Crystal; Symmetry; Theory; Remark; Result
Sc4PS3; Pm-3m; DFT-r2SCAN; -; "conventional cell volume 143.8 Å³; number of formula units Z 1"
FeMo; Pm-3m; DFT-PBE; -; unit cell volume (Z = 1) 27.35 Å³
AuNiCd2Pb2; F222; SevenNet-l3i5 (machine-learned potential); -; "unit-cell volume 544.5 Å³; number of formula units Z 4"
MnTe; F-43m; MACE-MPA-0 (machine-learned potential); -; "unit cell volume 264.6 Å³; number of atoms in the cell 8"
AlSiTe; R-3m; r2SCAN+D4; -; "volume of the unit cell (hexagonal axes, 18 atoms) 490.9 Å³; volume per atom 27.27 Å³"
CaY2O2; I4/mmm; MACE-MPA-0 (machine-learned potential); doubtful: it relaxed to a cell whose proportions differ from the given one's by over 8%; unit cell volume (Z = 2) 248.3 Å³
TiVSi2; Pmmm; PET-MAD-S 1.6 (machine-learned potential); -; "cell volume V 54.30 Å³; number of formula units Z 1"
chalcopyrite CuAlS2; I-42d; DFT-HSE06; -; "volume of the unit cell 298.7 Å³; number of formula units Z 4"
Li2AgSn2; I41/amd; DFT-PBEsol; -; cell volume V (20 atoms) 410.4 Å³
Pd3NiSi8; Pmmm; DFT-PBEsol; -; "cell volume 181.9 Å³; number of formula units Z 1"
TiNbAl6; C2/m; DFT-PBEsol; -; "volume of the unit cell 249.9 Å³; number of atoms in the cell 16"
Hf3Cd2HgGa6; C2/m; DFT-r2SCAN; -; "unit cell volume (24 atoms) 431.0 Å³; volume per atom 17.96 Å³"
La2CrO2Br4; P21/m; r2SCAN+U; -; "unit cell volume 474.3 Å³; number of atoms in the cell 18"
Ba2ZrTiO6; P4/mmm; PET-MAD-S 1.6+D3(BJ) (machine-learned potential); -; "unit cell volume 136.5 Å³; number of atoms in the cell 10; volume per atom 13.65 Å³"
WVS3Se; P3m1; HSE06+D3(BJ); -; "unit cell volume 102.4 Å³; number of formula units Z 1"
CrZrTaC3; Imm2; SevenNet-0 (machine-learned potential); -; "unit cell volume 134.4 Å³; number of formula units Z 2; volume per atom 11.20 Å³"
GdOH; R-3m; MACE-MPA-0 (machine-learned potential); -; volume of the unit cell (hexagonal axes, Z = 6) 240.0 Å³
CuZrTiSe4; Imma; DFT-r2SCAN; -; "unit cell volume 620.8 Å³; number of atoms in the cell 28"
BaZn2As2; P-3m1; DFT (LDA); -; "unit cell volume 114.4 Å³; number of formula units Z 1"
Ce3Te4; I-43d; DFT-PBEsol; -; "cell volume 818.5 Å³; number of formula units Z 4; volume per atom 29.23 Å³"
Cd3Hg2S5; I-4m2; DFT-PBEsol; -; "unit cell volume 502.0 Å³; number of atoms in the cell 20; volume per atom 25.10 Å³"
C; R-3m; DFT (LDA); -; conventional cell volume (hexagonal axes, 12 atoms) 108.2 Å³
Cu8Sb3As; P4mm; SevenNet-l3i5 (machine-learned potential); -; "volume of the conventional unit cell 191.8 Å³; number of formula units Z 1; volume per atom 15.98 Å³"
RbLiI2; Pna21; DFT-r2SCAN; -; "volume of the unit cell 665.4 Å³; number of atoms in the cell 16; volume per atom 41.59 Å³"